## orthorhombic SbTe₃ [Pmmm]
r2SCAN+rVV10 results
E_above_hull: 112 meV atom⁻¹
cohesive energy of the solid: 2.55 eV/atom
DOS at the Fermi level: 0.56 per eV per atom
band value of the electronic specific heat coefficient: 5.28 mJ/(mol K²)
calculated density: 6.68 g cm⁻³
E_form (SOC): 0.028 eV/atom

## cubic calcium nitride (Ca3N2) [Ia-3]
DFT (r2SCAN) results
isochoric heat capacity C_V at T = 50 K: 13.0 J/(mol K)
isochoric heat capacity C_V at T = 100 K: 47.0 J/(mol K)
isochoric heat capacity C_V at T = 200 K: 90.5 J/(mol K)
isochoric heat capacity C_V at T = 298 K: 106.5 J/(mol K)
isochoric heat capacity C_V at T = 600 K: 120.0 J/(mol K)
isochoric heat capacity C_V at T = 1000 K: 123.0 J/(mol K)
lab value: heat capacity = 26.89 cal/(mol K) (293 K)

## orthorhombic SiP [Cmc21]
r2SCAN+rVV10 results
isochoric heat capacity C_V at T = 50 K: 5.4 J/(mol K)
isochoric heat capacity C_V at T = 100 K: 16.0 J/(mol K)
isochoric heat capacity C_V at T = 200 K: 32.0 J/(mol K)
isochoric heat capacity C_V at T = 298 K: 40.0 J/(mol K)
isochoric heat capacity C_V at T = 600 K: 47.0 J/(mol K)
isochoric heat capacity C_V at T = 1000 K: 48.8 J/(mol K)

## tetragonal TiTaC₂ [P4/mmm]
PBEsol+DMFT at 600 K with a fixed double counting results
minimum of the magnetic-ion character at the VBM and at the CBM (DMFT, 0 if gapless or if the gap is set by a wide band): 0.00 %
electronic heat capacity coefficient by DMFT: 2.92 mJ/(mol K²)